AgPd2 in C2/m | r2SCAN | elastic constant (C46): 4.0 GPa
Ba3SSe2 in Immm | r2SCAN | hole mass (harmonic mean over directions): 0.565 m_e